Calculated properties

Ba2 O6 Pd1 Rh1 (space group C2/m) / r²SCAN / magnetic moment per atom: 0.1 Bohr magnetons per atom
B1 Mg2 (space group P3̄m1) / r²SCAN / magnetic moment per atom: 0.0 Bohr magnetons per atom
Cr1 Nb1 O6 Sr2 (space group C2/m), [010] axis strained uniaxially by +2% / PBEsol (remark: not the ground state) / magnetic moment per atom: 0.3 Bohr magnetons per atom
Mn1 Ni27 O28 (space group C2/m) / r2SCAN+U / magnetic moment per atom: 0.1 Bohr magnetons per atom
Ce2I3Cl3 (space group P-6) / r2SCAN+U / magnetic moment per atom: 0.2 Bohr magnetons per atom
Eu1 Ir1 Zn2 (space group Cmcm) / r²SCAN / magnetic moment per atom: 0.0 Bohr magnetons per atom
Al1 Au6 Mn2 (space group P4₂/mnm) / r²SCAN / magnetic moment per atom: 0.0 Bohr magnetons per atom
Ce1 Cl4 H2 La1 (space group P6̄m2) / r2SCAN+rVV10 / magnetic moment per atom: 0.0 Bohr magnetons per atom
Co6 N1 Sn2 (space group Fm3̄m) / r²SCAN / magnetic moment per atom: 0.5 Bohr magnetons per atom
Cd1 Ga4 Sb4 Se1 (space group R3m) / r2SCAN+rVV10 / magnetic moment per atom: 0.0 Bohr magnetons per atom
Ag1 Br5 Cs1 Np1 (space group C2/c) / r2SCAN+U / magnetic moment per atom: 0.0 Bohr magnetons per atom
Ga1 Mn2 W1 (110) surface (space group P4/mmm), thickness t = 6.3 Å / HSE06 / magnetic moment per atom: 1.5 Bohr magnetons per atom
F6 Ni1 Tc1 Tl1 (space group Imma) / r2SCAN+U / magnetic moment per atom: 0.0 Bohr magnetons per atom
NiSe3O9 (space group Cc) / r2SCAN+U / magnetic moment per atom: 0.0 Bohr magnetons per atom
Ga1 Ge3 V12 (space group Pmmm) / r²SCAN / magnetic moment per atom: 0.2 Bohr magnetons per atom
At3 Gd1 (space group R3̄) / r2SCAN+rVV10 / magnetic moment per atom: 0.0 Bohr magnetons per atom